Simulation summary

| Formula | Space group | Case | experiment | Method | Cohesive energy per atom [eV per atom] |
|---|---|---|---|---|---|
| portlandite (Ca(OH)2) | - | - | cohesive energy = 2097.9 kJ/mol (298 K, enthalpy of atomisation at 298.15 K) | DFT (r2SCAN) | 4.50 |
| HfMo2 | Fd-3m | on the r2SCAN structure | - | RPA | 6.47 |